Calculated properties

| Formula | Symmetry | Case | Theory | Remark | Interaction energy of the pair (negative for attraction) [eV] |
|---|---|---|---|---|---|
| Pt3Cu16Au2Zn3 | P1 | middle pair | MACE-MPA-0 (machine-learned potential) | - | -0.096 |
| NbGa5Se9 | P1 | middle pair | r²SCAN+D3(BJ) | doubtful: it includes the strain energy of another functional's geometry | -0.018 |